First-principles data

Q: What does r²SCAN give for TiRh₅Al₄ [No. 123]?
A: The elastic modulus c11 is 383 GPa, the elastic modulus c12 is 104 GPa, the elastic modulus c13 is 160 GPa, the elastic modulus c33 is 302 GPa, the elastic modulus c44 is 104 GPa and the elastic modulus c66 is 104 GPa.

Q: What does r²SCAN give for Mg₃Ag₄Zn₂ [No. 12]?
A: The elastic modulus c11 is 137 GPa, the elastic modulus c12 is 60.1 GPa, the elastic modulus c13 is 39.6 GPa, the elastic modulus c22 is 136 GPa, the elastic modulus c23 is 39.9 GPa and the elastic modulus c33 is 157 GPa.

Task: estimate the r²SCAN result for WNi2Rh6 [C2/m].
Answer: elastic modulus c11 444 GPa, elastic modulus c12 213 GPa, elastic modulus c13 156 GPa, elastic modulus c22 379 GPa, elastic modulus c23 208 GPa and elastic modulus c33 454 GPa

Q: What does r2SCAN+rVV10 give for C₁₂H₁₀Br₂N₂ [No. 14]?
A: The elastic modulus c44 is 10.3 GPa, the elastic modulus c55 is 9.5 GPa, the elastic modulus c66 is 2.2 GPa, the elastic modulus c15 is -1.4 GPa, the elastic modulus c25 is 2.9 GPa and the elastic modulus c35 is 1.1 GPa.

Task: estimate the r²SCAN result for PtGe₂ [No. 2].
Answer: elastic modulus c44 60.0 GPa, elastic modulus c55 52.2 GPa, elastic modulus c66 42.7 GPa, elastic modulus c14 -11.5 GPa, elastic modulus c15 27.4 GPa and elastic modulus c16 -18.6 GPa

Q: What does r²SCAN give for CaMnOS [No. 36]?
A: The elastic modulus c44 is 25.8 GPa, the elastic modulus c55 is 27.7 GPa and the elastic modulus c66 is 42.0 GPa.

Task: estimate the r²SCAN result for CrFe₅Al₆ [No. 65].
Answer: elastic modulus c44 109 GPa, elastic modulus c55 110 GPa and elastic modulus c66 146 GPa

Task: estimate the r²SCAN result for Heusler CuAuZn2 [Fm-3m].
Answer: elastic modulus c11 136 GPa, elastic modulus c12 137 GPa and elastic modulus c44 64.7 GPa

Task: estimate the r²SCAN result for SrMg3TiN4 [Cm].
Answer: elastic modulus c44 60.1 GPa, elastic modulus c55 84.0 GPa, elastic modulus c66 75.7 GPa, elastic modulus c15 3.2 GPa, elastic modulus c25 -0.7 GPa and elastic modulus c35 5.1 GPa

Q: What does r²SCAN give for Rh5Sn3 [Cmmm]?
A: The elastic modulus c11 is 286 GPa, the elastic modulus c12 is 141 GPa, the elastic modulus c13 is 161 GPa, the elastic modulus c22 is 268 GPa, the elastic modulus c23 is 137 GPa and the elastic modulus c33 is 303 GPa.

Q: What does r²SCAN give for Sc2Mg5Al [Amm2]?
A: The elastic modulus c11 is 112 GPa, the elastic modulus c12 is 22.7 GPa, the elastic modulus c13 is 23.7 GPa, the elastic modulus c22 is 106 GPa, the elastic modulus c23 is 29.6 GPa and the elastic modulus c33 is 97.0 GPa.

Q: What does r²SCAN give for Nb5Sn [Cmmm]?
A: The elastic modulus c44 is 57.7 GPa, the elastic modulus c55 is 76.7 GPa and the elastic modulus c66 is 36.9 GPa.

Q: What does r2SCAN+U give for SrMn₂(P₂O₇)₂ [No. 2]?
A: The elastic modulus c11 is 149 GPa, the elastic modulus c12 is 48.6 GPa, the elastic modulus c13 is 47.2 GPa, the elastic modulus c22 is 177 GPa, the elastic modulus c23 is 46.6 GPa and the elastic modulus c33 is 109 GPa.

Q: What does r²SCAN give for Pt₄GaSi₃ [No. 6]?
A: The elastic modulus c44 is 100 GPa, the elastic modulus c55 is 103 GPa, the elastic modulus c66 is 65.9 GPa, the elastic modulus c15 is 6.5 GPa, the elastic modulus c25 is 2.5 GPa and the elastic modulus c35 is -5.5 GPa.

Task: estimate the r²SCAN result for TmNi₄As₂ [No. 136].
Answer: elastic modulus c11 226 GPa, elastic modulus c12 125 GPa, elastic modulus c13 131 GPa, elastic modulus c33 268 GPa, elastic modulus c44 80.5 GPa and elastic modulus c66 80.3 GPa

Q: What does r²SCAN give for La2Mo2Ge2C [C2/m]?
A: The elastic modulus c46 is 5.3 GPa.

Q: What does r²SCAN give for Ca₃LaIr [No. 12]?
A: The elastic modulus c11 is 55.4 GPa, the elastic modulus c12 is 14.3 GPa, the elastic modulus c13 is 21.0 GPa, the elastic modulus c22 is 47.8 GPa, the elastic modulus c23 is 17.2 GPa and the elastic modulus c33 is 48.3 GPa.

Task: estimate the r²SCAN result for Na₄ThW₄O₁₆ [No. 88].
Answer: elastic modulus c11 71.5 GPa, elastic modulus c12 29.2 GPa, elastic modulus c13 34.9 GPa, elastic modulus c33 68.9 GPa, elastic modulus c44 20.8 GPa and elastic modulus c66 17.3 GPa

Q: What does r²SCAN give for CuMnVS₄ [No. 74]?
A: The elastic modulus c11 is 149 GPa, the elastic modulus c12 is 58.0 GPa, the elastic modulus c13 is 68.2 GPa, the elastic modulus c22 is 152 GPa, the elastic modulus c23 is 72.7 GPa and the elastic modulus c33 is 138 GPa.

Task: estimate the r2SCAN+rVV10 result for Sr₆Te₃Se₂S [No. 12].
Answer: elastic modulus c11 95.0 GPa, elastic modulus c12 15.2 GPa, elastic modulus c13 16.3 GPa, elastic modulus c22 75.7 GPa, elastic modulus c23 35.2 GPa and elastic modulus c33 74.7 GPa

Task: estimate the r²SCAN result for Zr₆AgIn₅ [No. 65].
Answer: elastic modulus c44 80.1 GPa, elastic modulus c55 81.6 GPa and elastic modulus c66 38.4 GPa

Q: What does r²SCAN give for Sr₂AgZnF₈ [No. 2]?
A: The elastic modulus c44 is 32.0 GPa, the elastic modulus c55 is 31.7 GPa, the elastic modulus c66 is 29.8 GPa, the elastic modulus c14 is -5.1 GPa, the elastic modulus c15 is -0.4 GPa and the elastic modulus c16 is -4.3 GPa.

Task: estimate the r²SCAN result for ordered Cd₀.₅Zn₀.₅S [No. 115].
Answer: elastic modulus c11 108 GPa, elastic modulus c12 36.4 GPa, elastic modulus c13 59.7 GPa, elastic modulus c33 92.2 GPa, elastic modulus c44 33.4 GPa and elastic modulus c66 13.9 GPa

Task: estimate the r2SCAN+rVV10 result for C₈H₁₂Cl₂CuN₆ [No. 14].
Answer: elastic modulus c44 7.2 GPa, elastic modulus c55 7.9 GPa, elastic modulus c66 13.3 GPa, elastic modulus c15 0.4 GPa, elastic modulus c25 -1.2 GPa and elastic modulus c35 -1.8 GPa